{"formula": "CaAg₂S₂", "sg": "P-3m1, #164", "xc": "DFT-r2SCAN", "distance to the next valence band [eV]": 0.00}
{"formula": "Sr₂Ta₂O₇ (strontium pyrotantalate)", "sg": "Cmc2₁, #36", "xc": "DFT-r2SCAN", "distance to the next valence band [eV]": 0.01}
{"formula": "BaAg₂SnTeS₃", "sg": "P1, #1", "xc": "r²SCAN+rVV10", "distance to the next valence band [eV]": 1.39}
{"formula": "CdTi(SO₄)₃", "sg": "R3c, #161", "xc": "DFT-r2SCAN", "distance to the next valence band [eV]": 0.00}